Computed values

formula, symmetry, system, method, remark, result
cubic Ar(100) on cubic MnS(100), -, -, r2SCAN+rVV10 with HSE06 band edges, -, valence band lineup (film measured from the substrate) -5.90 eV; conduction band lineup (film measured from the substrate) 1.69 eV
TiPN3, C2/c, -, r2SCAN, -, effective mass of electrons 1.20 m_0
Hg2 Mg1 Se1 Te2, Immm, -, r2SCAN, without LO-TO splitting, highest-frequency Γ mode without LO–TO splitting 194 cm^-1
Br2 H1 Pu1, P63/mmc, -, r2SCAN+rVV10, -, VBM-referenced center of mass of the occupied Br 4p partial DOS -3.50 eV
B2 C1 Co2 Pr1, I4/mmm, -, r2SCAN, -, width of the photon-energy range with hyperbolic dispersion 0.06 eV; average interband dielectric loss factor ε″ over the 800–2500 nm band 30
V2W2S7Te, P3m1, -, r2SCAN+D3(BJ), -, net spin moment 0.16 Bohr magnetons per atom
Fe1 Mn2 Zn1, P4mm, -, r2SCAN, -, net spin moment 0.00 Bohr magnetons per atom
Ir1 Ni1 Pd4, Amm2, -0.75% biaxial strain in the (001) plane, PBEsol+DMFT, -, maximum dynamically screened moment of a d shell in the paramagnetic state 0.761 μB; highest instantaneous on-site magnetic moment of the d electrons 1.035 μB
F11 Mn6 O1, C2, at 300 K, r2SCAN+U, -, force from third-order IFCs as % of that from second-order IFCs at classical thermal displacements 24; % of heat-carrying phonon scattering from 4ph processes 13
Sr5Ir2Ga5, C2/m, -, r2SCAN, -, Fermi-level DOS including spin-orbit effects 0.69 per eV per atom
Au3 Co1 Zn4, P4/mmm, -, r2SCAN, -, stiffness coefficient c11 150 GPa; stiffness coefficient c12 128 GPa; stiffness coefficient c13 126 GPa; stiffness coefficient c33 157 GPa; stiffness coefficient c44 61.2 GPa; stiffness coefficient c66 67.5 GPa
Ni1 Sc2 Tc3, R-3m, spin-orbit: if heavy, r2SCAN with the coupling to phonons, -, "r2SCAN electronic specific heat coefficient γ, including any spin-orbit correction 17.07 mJ/(mol K²)"